{"compound": "Ag", "space_group": "Fm-3m", "method": "SCC-DFTB (tight binding)", "volume of the unit cell [Å³]": 77.03, "number of atoms in the cell": 4}
{"compound": "Zr2Ga3Al3", "space_group": "I-4m2", "method": "PET-OMAD-S (machine-learned potential)", "unit cell volume [Å³]": 267.6, "number of formula units Z": 2}
{"compound": "Zr5In3B", "space_group": "P63/mcm", "method": "PBEsol", "cell volume V [Å³]": 359.6, "number of formula units Z": 2, "volume per atom [Å³]": 19.98}
{"compound": "platinum", "method": "PBEsol", "unit-cell volume (4 atoms) [Å³]": 60.08}
{"compound": "cobalt aluminum oxide (CoAl3O6)", "space_group": "#148", "method": "r2SCAN", "unit cell volume (hexagonal axes, 60 atoms) [Å³]": 510.6}
{"compound": "lead mercury titanium oxide (Pb3HgTi4O12)", "space_group": "#107", "method": "r2SCAN", "unit-cell volume [Å³]": 514.8, "number of atoms in the cell": 40}
{"compound": "Fe3Si", "space_group": "P63/mmc", "method": "MACE-MPA-0 (machine-learned potential)", "unit cell volume [Å³]": 89.00, "number of atoms in the cell": 8}
{"compound": "cesium platinum fluoride (CsPtF6)", "space_group": "#166", "method": "r2SCAN", "cell volume (hexagonal axes) [Å³]": 439.4, "number of atoms in the cell": 24}
{"compound": "NiAs2S4", "space_group": "#14", "method": "r2SCAN+rVV10", "cell volume V [Å³]": 288.7, "number of atoms in the cell": 14, "volume per atom [Å³]": 20.62}
{"compound": "GaAlAs2", "space_group": "R3m", "method": "r2SCAN+rVV10", "volume of the conventional unit cell (hexagonal axes) [Å³]": 542.6, "number of formula units Z": 6}
{"compound": "AgCuMn2As2", "space_group": "P-4m2", "method": "PBEsol", "unit-cell volume [Å³]": 89.31, "number of atoms in the cell": 6}
{"compound": "Na4FeGaO5", "space_group": "Cmcm", "method": "PBE+U", "cell volume V (Z = 4) [Å³]": 579.5}